When BaLaAuTe₃ in P2₁/m, no. 11 is calculated with r2SCAN+rVV10, the energy above the ground-state hull is 41 meV per atom, the E_coh is 4.45 eV atom⁻¹, the crystallographic density D_x is 6.75 g/cm^3 and the E_form (SOC) is -1.476 eV atom⁻¹.
When TiNI in P4/nmm, no. 129 is calculated with r2SCAN+rVV10, the calculated electronic band gap is 0.00 eV.
When Ga₄GeAs₂Se in I4̄2m, no. 121 is calculated with PBEsol, the wavenumber of the lowest-lying optical phonon at the Brillouin zone centre (negative if imaginary) is 67.52 cm^-1.
When Y₂Pt₄Zn₃Ga in P4̄m2, no. 115 is calculated with r2SCAN, the C11 is 147 GPa, the C12 is 120 GPa, the C13 is 128 GPa, the C33 is 181 GPa, the C44 is 29.2 GPa and the C66 is 46.2 GPa.
We ran r2SCAN on ZnScAlS4 in Imma and found that its B_0 is 86 GPa.
When the (11-20) surface of CaAu2Al in R-3m (6.7 Å film) is calculated with PBEsol (remark: doubtful), the density of states within about 0.2 eV of the Fermi energy is 0.427 states/eV per atom.
We ran PET-MAD-S 1.6+D3(BJ) (machine-learned potential) on LaAlSeS in Pm, no. 6 and found that its mean atomic volume is 23.0 A^3/atom.
When MgNb₆O₁₆ in P1, no. 1 (temperature: 300) is calculated with r2SCAN, the κ_ph ∥ c (300 K, BTE, r2SCAN) is 3.30 W/mK.